Compound	Symmetry	Theory	Remark	Result
Al8Ag4Y	I4/mmm	r2SCAN	-	cell volume (26 atoms) 451.1 Å³; volume per atom 17.35 Å³
Al6FeGe2	P-62m	AM05	-	cell volume 141.0 Å³; number of atoms in the cell 9
Lu3CaSe4	Cmmm	optB88-vdW	-	cell volume (Z = 2) 367.7 Å³
Ti7Mo2C6Sb2	C2/m	r2SCAN	-	cell volume (Z = 2) 455.6 Å³
ScCl3	Pmmn	vdW-DF	-	cell volume (8 atoms) 209.6 Å³; volume per atom 26.20 Å³
GdNaSe2	R-3m	PET-OMat-S (machine-learned potential)	-	cell volume (hexagonal axes, 12 atoms) 319.2 Å³; volume per atom 26.60 Å³
demicheleite-(I) (BiSI)	-	PET-OMAD-S+D3(BJ) (machine-learned potential)	-	cell volume 327.0 Å³; number of formula units Z 4
PtMnSe4	C2/m	rVV10	not the ground state	cell volume (12 atoms) 259.3 Å³
AlSb	-	PBE+D3(BJ)	-	cell volume (8 atoms) 233.4 Å³; volume per atom 29.17 Å³
Mo4Mg15O21	P63/mcm	r2SCAN+U	-	cell volume 806.4 Å³; number of atoms in the cell 80; volume per atom 10.08 Å³
Ga2PdPtCa	P4/nmm	r2SCAN+SOC	-	cell volume 186.2 Å³; number of atoms in the cell 10
Mg4B6O12S	I-43m	r2SCAN	-	cell volume 453.1 Å³; number of atoms in the cell 46
Sr10As9	R-3m	r2SCAN+rVV10	-	cell volume (hexagonal axes, 57 atoms) 1796 Å³
In2Ge2ScGaTe6	C2	PBEsol	-	cell volume 658.8 Å³; number of formula units Z 2; volume per atom 27.45 Å³
Ni3Fe2	Cmmm	r2SCAN	-	cell volume (Z = 4) 220.8 Å³
CoAgK2F6	Fm-3m	r2SCAN	-	cell volume (Z = 4) 579.6 Å³
Al4Si3GeP4	Cm	PBEsol	-	cell volume 495.6 Å³; number of formula units Z 2
GaAcSrO4	I4mm	r2SCAN	-	cell volume (Z = 2) 194.7 Å³
PdCuAgO2	P2	r2SCAN	-	cell volume (Z = 4) 256.2 Å³
Na2PtSi2	P-3m1	PBE	-	cell volume (Z = 1) 147.9 Å³
HgCd2Se3	P3m1	PBE	-	cell volume (6 atoms) 179.9 Å³
Sr2CaTi3O9	P4/mmm	PBEsol	-	cell volume (15 atoms) 174.5 Å³
Au2ScLuO6	P2/m	HISS	-	cell volume (Z = 1) 131.9 Å³
Cu3SiTe	P1	r2SCAN+rVV10	-	cell volume 1424 Å³; number of atoms in the cell 80